DFT results

r²SCAN+D3(BJ) gives Mg2HgZnTeSe3 (Pmm2) an average ε∞ of 6.263 and an orientationally averaged refractive index in the long-wavelength limit of 2.503.